DFT results

| crystal | symmetry | method | result |
|---|---|---|---|
| ordered SnS<sub>0.5</sub>Se<sub>0.25</sub>Te<sub>0.25</sub> | No. 65 | DFT (PBE) | unit cell volume 450.7 Å³; number of atoms in the cell 16 |
| Zr<sub>2</sub>VTe<sub>4</sub> | No. 2 | PET-OMat-S (machine-learned potential) | unit cell volume (Z = 1) 182.7 Å³; volume per atom 26.10 Å³ |
| TiAl<sub>2</sub> | No. 65 | N12 | unit cell volume 184.7 Å³; number of formula units Z 4 |
| Ag<sub>2</sub>Au<sub>7</sub>Al<sub>3</sub>O<sub>6</sub> | No. 12 | r2SCAN meta-GGA | unit cell volume 475.9 Å³; number of formula units Z 2; volume per atom 13.22 Å³ |
| Cu10InSn | C2/m | r2SCAN+SOC | unit cell volume (24 atoms) 314.0 Å³ |
| NiRuTaTe<sub>2</sub> | No. 2 | r2SCAN+rVV10 | unit cell volume (Z = 4) 406.4 Å³ |
| Nb<sub>3</sub>VPt<sub>8</sub> | No. 71 | HSE06 hybrid DFT | unit cell volume 376.7 Å³; number of formula units Z 2 |
| Hg<sub>2</sub>Zn<sub>3</sub>S<sub>3</sub>Se<sub>2</sub> | No. 160 | AM05 | unit cell volume (hexagonal axes) 703.9 Å³; number of formula units Z 3 |
| Lu<sub>3</sub>Sb<sub>5</sub>O<sub>12</sub> | No. 217 | MACE-MPA-0 (machine-learned potential) | unit cell volume 1247 Å³; number of atoms in the cell 80 |
| UPdCu<sub>4</sub> | No. 216 | r2SCAN0 | unit cell volume (24 atoms) 334.5 Å³ |
| BiZn<sub>2</sub>AlTe<sub>2</sub> | No. 156 | r2SCAN+rVV10 | unit cell volume (Z = 1) 176.3 Å³ |
| V3Cr3Ge2 | R32 | r2SCAN+rVV10 | unit cell volume (hexagonal axes) 295.7 Å³; number of atoms in the cell 24; volume per atom 12.32 Å³ |
| MgSn<sub>18</sub>S<sub>41</sub> | No. 1 | r2SCAN+rVV10 | unit cell volume 1451 Å³; number of atoms in the cell 60 |
| Nb<sub>5</sub>Ni | No. 123 | PET-OMat-S (machine-learned potential) | unit cell volume 102.6 Å³; number of atoms in the cell 6 |
| Ni<sub>3</sub>CuO | No. 221 | r2SCAN meta-GGA | unit cell volume (5 atoms) 52.50 Å³; volume per atom 10.50 Å³ |
| YRh<sub>3</sub>B<sub>2</sub> | No. 191 | HSE06 hybrid DFT | unit cell volume 77.41 Å³; number of atoms in the cell 6; volume per atom 12.90 Å³ |
| Mg<sub>2</sub>HgI<sub>6</sub> | No. 12 | rVV10 | unit cell volume 643.6 Å³; number of atoms in the cell 18 |
| ordered Mg<sub>0.4</sub>Cd<sub>0.2</sub>Zn<sub>0.4</sub>Se | No. 160 | PBEsol0 | unit cell volume (hexagonal axes, 30 atoms) 742.9 Å³ |
| BaB<sub>6</sub> | No. 221 | optB88-vdW | unit cell volume 77.56 Å³; number of atoms in the cell 7 |
| fluorite-type LuH<sub>2</sub> | - | rev-vdW-DF2 | unit cell volume (Z = 4) 123.1 Å³ |
| CaScSiH | P-6m2 | DFT (PBE) | unit cell volume (4 atoms) 77.00 Å³; volume per atom 19.25 Å³ |
| ZrO2 | Pca21 | PET-MAD-S 1.6 (machine-learned potential) | unit cell volume (12 atoms) 136.4 Å³; volume per atom 11.37 Å³ |
| LiTaO<sub>2</sub> | No. 194 | HSE06 hybrid DFT | unit cell volume (8 atoms) 75.54 Å³; volume per atom 9.442 Å³ |
| Ba<sub>2</sub>Zn<sub>2</sub>SiPb | No. 187 | optB86b-vdW | unit cell volume (Z = 1) 177.2 Å³ |
| Co<sub>3</sub>Pd<sub>4</sub>Sn<sub>4</sub> | No. 156 | SevenNet-0 (machine-learned potential) | unit cell volume 183.3 Å³; number of atoms in the cell 11 |
| BaIn6Al2 | P4/mmm | DFT-LDA | unit cell volume (9 atoms) 225.2 Å³ |
| TiRuO3 | R3c | MACE-MPA-0 (machine-learned potential) | unit cell volume (hexagonal axes) 313.2 Å³; number of atoms in the cell 30; volume per atom 10.44 Å³ |
| AsS2 | C2 | rVV10 | unit cell volume (Z = 8) 567.9 Å³ |
| Y4NiRh3 | Pm | r2SCAN meta-GGA | unit cell volume 167.2 Å³; number of atoms in the cell 8 |
| MgPdAs | I4/mmm | r2SCAN meta-GGA | unit cell volume 211.2 Å³; number of atoms in the cell 12; volume per atom 17.60 Å³ |
| SrP<sub>2</sub>O<sub>6</sub> | No. 43 | r2SCAN meta-GGA | unit cell volume (72 atoms) 1066 Å³ |
| Y<sub>5</sub>CoRh<sub>4</sub> | No. 123 | r2SCAN meta-GGA | unit cell volume 198.8 Å³; number of formula units Z 1; volume per atom 19.88 Å³ |